Calculated properties

crystal, symmetry, case, functional, remark, result
PtAs2, Pa-3, electrons, r2SCAN + spin-orbit coupling, "The undoped crystal's own electrons and holes change the coefficient by 10 μV/K or more up to 10¹⁸ per cm³ at 600 K and up to 10¹⁹ at 900 K, and the second set's often at heavier doping and lower temperature too. Those values hang on the gap, and on giving electrons and holes the same relaxation time. r2SCAN usually makes a gap too narrow. HSE06 gives these bands a gap of 0.64 eV", highest power factor over relaxation time (300 K) 9.7 ×10¹⁰ W/(m K² s); highest power factor over relaxation time (600 K) 35 ×10¹⁰ W/(m K² s); highest power factor over relaxation time (900 K) 72 ×10¹⁰ W/(m K² s)
tetragonal Zn2GaPN4(0 0 1) surface, I-4, "outermost layer a half-occupied layer of N, subsurface ZnP, from the bulk band edges", r²SCAN, -, surface ionization energy 7.58 eV
orthorhombic Mg8Pt2Ag, Imm2, -, r²SCAN, -, unscreened plasma energy of free electrons 5.79 eV; least unscreened plasma energy over polarisations 5.28 eV; lowest plasmon 11.51 eV; plasmonic quality −ε1/ε2 at 633 nm 0.88; sunlight absorbed by an opaque piece 22 %; daylight through a 10 nm film 26 %
monoclinic Li2Co3MnO8, C2/m, -, r2SCAN+U, -, largest spin moment within a sphere 2.64 μB
monoclinic K2LaCeO4, P2/m, -, HSE06, -, theoretical least direct gap 2.79 eV
orthorhombic CaZn3In, Cmme, -, r²SCAN, -, mean Bader charge (Ca) 1.40 e; mean Bader charge (Zn) -0.37 e; mean Bader charge (In) -0.28 e
monoclinic Ga4GeO8(001) on top of hexagonal MoTe2(0001), -, -, r2SCAN+rVV10 with HSE06 band edges, -, valence offset (film less substrate) -3.45 eV; conduction offset (film less substrate) -0.414 eV
orthorhombic Y3AgC, Pnma, -, r²SCAN, -, states at the Fermi level per eV per atom of its element (Y 4d) 0.73; states at the Fermi level per eV per atom of its element (Ag 4d) 0.034; states at the Fermi level per eV per atom of its element (C 2p) 0.15
monoclinic Bi2Se3O10(100) on top of tetragonal PtS(112), -, -, r2SCAN+rVV10 with HSE06 band edges, -, valence offset (film less substrate) -2.42 eV
orthorhombic SiSe2, Cmc21, -, r2SCAN+rVV10, -, mean Bader charge (Si) 2.17 e; mean Bader charge (Se) -1.08 e
monoclinic ScFeSiSe, C2/m, "(2,2) superlattice", PBEsol+DMFT, -, largest lasting moment of a d shell in the paramagnet 2.752 μB; largest instantaneous moment of a d shell 2.861 μB
hexagonal TiPtAl, P63/mmc, "Cd(Al), site fraction 1/12", r²SCAN, -, mean distance from the doped site to its 11 nearest neighbours 2.809 Å; change in volume per atom 0.787 %